[GGA-PBEsol] YPtAlGe [Cmcm]: volume of the unit cell = 303.9 Å³, number of atoms in the cell = 16, volume per atom = 19.00 Å³
[r2SCAN meta-GGA] Cu3PSe4 [P-43m]: volume of the unit cell (8 atoms) = 164.0 Å³
[r2SCAN meta-GGA] Co2GaGe2 [P-3m1]: volume of the unit cell (Z = 1) = 67.15 Å³, volume per atom = 13.43 Å³
[SevenNet-0 (machine-learned potential)] TiMo2SnS8 [C2/m]: volume of the unit cell (24 atoms) = 497.9 Å³
[MACE-MPA-0 (machine-learned potential)] Sr4N2O [I4/mmm]: volume of the unit cell = 305.5 Å³, number of atoms in the cell = 14, volume per atom = 21.82 Å³
[HSE06 hybrid DFT] ScMo2B4 [Immm]: volume of the unit cell = 137.9 Å³, number of atoms in the cell = 14, volume per atom = 9.853 Å³
[r2SCAN meta-GGA] Li4Pd3O8 [R-3m]: volume of the unit cell (hexagonal axes) = 434.2 Å³, number of atoms in the cell = 45
[EAM (force field)] Pt2Ni3 [C2/m]: volume of the unit cell (10 atoms) = 121.2 Å³
[SevenNet-l3i5 (machine-learned potential)] Pb4HfSnSb2O13 [Cm]: volume of the unit cell = 621.7 Å³, number of atoms in the cell = 42
[r2SCAN meta-GGA] SrPdPt2Si2 [P-3m1]: volume of the unit cell = 111.2 Å³, number of atoms in the cell = 6
[GGA-PBEsol] Zn2SiGeSb4 [Pc]: volume of the unit cell = 441.9 Å³, number of formula units Z = 2
[GGA-PBEsol] AgPbBrCl2 [Pm]: volume of the unit cell (Z = 1) = 162.3 Å³